Compound; Symmetry; Case; Functional; Remark; Result
Sr2Bi2O5; Ima2; -; r2SCAN; has imaginary modes; "electronic part of the relative permittivity (εel) 4.85; index of refraction 2.20; Δn 0.063; sub-gap reflectivity R 0.141; electronic dipole polarizability 21.6 Å³ per formula unit; highest longitudinal-optic (LO) polar mode frequency 602 cm^-1"
Ga4Al4TeSe7; P3m1; -; r2SCAN+D3(BJ)-ATM; -; "lowest ω_opt(Γ) (< 0 if imaginary) 12.26 cm^-1; average high-frequency dielectric constant 6.500; static refractive index n(0) averaged over directions 2.549"
tetragonal NpOAt; P4/nmm; -; r2SCAN+rVV10; -; E_f -2.6 eV atom⁻¹
monoclinic SrPdO3; C2/m; in the unit cell of BaPdO3; LMBJ; -; computed band gap Eg 2.6 eV
bixbyite In2O3; Ia-3; aluminum–silicon defect pair (Al_In–Si_In); HSE06; "the host may rearrange around Al_In–Si_In(+3); shallow levels aren't counted"; q_max (most positive stable charge) 3 e
HfNb(PO4)3; R3c; -; r2SCAN; signs depend on the cell's orientation; "Pockels tensor component r33 2.93 pm/V; Pockels tensor component r22 -1.16 pm/V; Pockels tensor component r13 -0.82 pm/V; Pockels tensor component r51 -0.08 pm/V"
cubic Zn3BeSe4; P-43m; -; r2SCAN; -; "NLO coefficient d_powder 12.4 pm/V; maximum SHG coefficient d for parallel pump and harmonic polarizations 17.0 pm/V; index of refraction 2.485; Miller's delta 0.090 pm/V"
CuNi(SO4)2; P21/c; -; r2SCAN+U; -; "mean local plus induced spin moment per Cu atom 1 μB; mean local plus induced spin moment per Ni atom 2 μB"